compound	symmetry	theory	result
Cd$_5$SSe$_2$Te$_2$	R3m, rhombohedral	revPBE	unit cell volume (hexagonal axes, 30 atoms) 960.3 Å³
Zr3NiAu2Zn3	P-62m	DFT-r2SCAN	unit cell volume (Z = 1) 156.1 Å³